| Compound | Space group | Theory | Result |
|---|---|---|---|
| tetragonal Ag₂CdO₄ | I4₁/amd | r2SCAN meta-GGA | mean Bader charge (Ag) 1.21 e; mean Bader charge (Cd) 1.32 e; mean Bader charge (O) -0.93 e |
| C12H8Br2N4Ni | P-1 | r²SCAN+rVV10 | mean Bader charge (Ni) 1.06 e; mean Bader charge (C) 0.36 e; mean Bader charge (N) -1.29 e; mean Bader charge (H) 0.12 e; mean Bader charge (Br) -0.57 e |
| Sr2GeSe4 | Ama2 | r²SCAN+rVV10 | mean Bader charge (Sr) 1.53 e; mean Bader charge (Ge) 1.01 e; mean Bader charge (Se) -1.02 e |
| rhombohedral CaPdZnGa | R3m | r2SCAN meta-GGA | mean Bader charge (Ca) 1.42 e; mean Bader charge (Pd) -1.13 e; mean Bader charge (Zn) -0.20 e; mean Bader charge (Ga) -0.08 e |
| monoclinic Ti₆ZnAl₃ | P2₁/m | r2SCAN meta-GGA | mean Bader charge (Ti) 0.61 e; mean Bader charge (Zn) -0.94 e; mean Bader charge (Al) -0.92 e |
| orthorhombic LaAg₅Al₇ | Imm2 | r2SCAN meta-GGA | mean Bader charge (La) 1.34 e; mean Bader charge (Ag) -1.08 e; mean Bader charge (Al) 0.58 e |
| orthorhombic LiCaSb | Pnma | r2SCAN meta-GGA | mean Bader charge (Li) 0.86 e; mean Bader charge (Ca) 1.40 e; mean Bader charge (Sb) -2.26 e |
| orthorhombic Cr₃Ni₁₃ | Amm2 | r2SCAN meta-GGA | mean Bader charge (Cr) 0.76 e; mean Bader charge (Ni) -0.18 e |
| hexagonal ScMoB₄ | P6/mmm | r2SCAN meta-GGA | mean Bader charge (Sc) 1.52 e; mean Bader charge (Mo) 1.08 e; mean Bader charge (B) -0.65 e |
| hexagonal SrRh₆Si₃As | P6̄m2 | r2SCAN meta-GGA | mean Bader charge (Sr) 1.35 e; mean Bader charge (Rh) -0.52 e; mean Bader charge (Si) 0.54 e; mean Bader charge (As) 0.15 e |
| Sc6Ni2Rh | Immm | r2SCAN meta-GGA | mean Bader charge (Sc) 1.21 e; mean Bader charge (Ni) -1.91 e; mean Bader charge (Rh) -2.96 e |
| Tl3PaPu3Se8 | R-3m | r²SCAN+rVV10 | mean Bader charge (Tl) 0.58 e; mean Bader charge (Pa) 2.09 e; mean Bader charge (Pu) 1.71 e; mean Bader charge (Se) -1.12 e |
| trigonal V₁₀Ge₆C | P3̄1m | r2SCAN meta-GGA | mean Bader charge (V) 0.93 e; mean Bader charge (Ge) -1.24 e; mean Bader charge (C) -1.79 e |
| K3ErSb2O6 | P-3m1 | r2SCAN meta-GGA | mean Bader charge (K) 0.83 e; mean Bader charge (Er) 2.24 e; mean Bader charge (Sb) 1.73 e; mean Bader charge (O) -1.37 e |
| orthorhombic Fe₅Al | Cmmm | r2SCAN meta-GGA | mean Bader charge (Fe) -0.27 e; mean Bader charge (Al) 1.34 e |
| monoclinic Rb₂SrCeO₄ | P2/m | r2SCAN meta-GGA | mean Bader charge (Rb) 0.81 e; mean Bader charge (Sr) 1.56 e; mean Bader charge (Ce) 2.26 e; mean Bader charge (O) -1.36 e |
| Y3Ir7Ga2 | R-3m | r2SCAN meta-GGA | mean Bader charge (Y) 1.78 e; mean Bader charge (Ir) -0.90 e; mean Bader charge (Ga) 0.48 e |
| orthorhombic SrMnHf₂N₄ | Cmcm | r2SCAN meta-GGA | mean Bader charge (Sr) 1.46 e; mean Bader charge (Mn) 1.14 e; mean Bader charge (Hf) 2.33 e; mean Bader charge (N) -1.81 e |
| TaNbRuRh | I-4m2 | r2SCAN meta-GGA | mean Bader charge (Ta) 1.12 e; mean Bader charge (Nb) 1.10 e; mean Bader charge (Ru) -1.08 e; mean Bader charge (Rh) -1.14 e |
| orthorhombic Y₅Sb₄Se | Immm | r²SCAN+rVV10 | mean Bader charge (Y) 1.74 e; mean Bader charge (Sb) -1.79 e; mean Bader charge (Se) -1.52 e |
| monoclinic KCoBr₂F | P2₁/m | r²SCAN+U+rVV10 | mean Bader charge (K) 0.87 e; mean Bader charge (Co) 1.23 e; mean Bader charge (Br) -0.65 e; mean Bader charge (F) -0.81 e |
| monoclinic AgFe(SeO₄)₂ | C2/m | r²SCAN+U | mean Bader charge (Ag) 0.80 e; mean Bader charge (Fe) 2.04 e; mean Bader charge (Se) 2.98 e; mean Bader charge (O) -1.10 e |
| cubic TlAgMg₂F₆ | Fm3̄m | r2SCAN meta-GGA | mean Bader charge (Tl) 0.88 e; mean Bader charge (Ag) 0.80 e; mean Bader charge (Mg) 1.80 e; mean Bader charge (F) -0.88 e |
| orthorhombic CaYCuTe₂S | Cmcm | r2SCAN meta-GGA | mean Bader charge (Ca) 1.52 e; mean Bader charge (Y) 1.88 e; mean Bader charge (Cu) 0.25 e; mean Bader charge (Te) -1.16 e; mean Bader charge (S) -1.32 e |
| Ba3MgRh2O9 | P63/mmc | r2SCAN meta-GGA | mean Bader charge (Ba) 1.61 e; mean Bader charge (Mg) 1.77 e; mean Bader charge (Rh) 1.74 e; mean Bader charge (O) -1.12 e |
| triclinic NaAg₅Cl₁₂ | P1̄ | r²SCAN+rVV10 | mean Bader charge (Na) 0.88 e; mean Bader charge (Ag) 0.86 e; mean Bader charge (Cl) -0.43 e |
| AlI3 | P21/c | r²SCAN+rVV10 | mean Bader charge (Al) 2.17 e; mean Bader charge (I) -0.72 e |
| hexagonal Zr₆FeP₂ | P6̄2m | r2SCAN meta-GGA | mean Bader charge (Zr) 0.99 e; mean Bader charge (Fe) -1.98 e; mean Bader charge (P) -1.98 e |
| monoclinic Rh₂SnGe | P2₁/c | r2SCAN meta-GGA | mean Bader charge (Rh) -0.56 e; mean Bader charge (Sn) 0.69 e; mean Bader charge (Ge) 0.42 e |
| tetragonal Pr₂Re₃Si₅ | P4/mnc | r2SCAN meta-GGA | mean Bader charge (Pr) 1.49 e; mean Bader charge (Re) -0.75 e; mean Bader charge (Si) -0.15 e |
| orthorhombic YRuCu | Imma | r2SCAN meta-GGA | mean Bader charge (Y) 1.54 e; mean Bader charge (Ru) -1.04 e; mean Bader charge (Cu) -0.51 e |
| Ca7Sb3O2 | I4/mmm | r2SCAN meta-GGA | mean Bader charge (Ca) 1.38 e; mean Bader charge (Sb) -2.19 e; mean Bader charge (O) -1.55 e |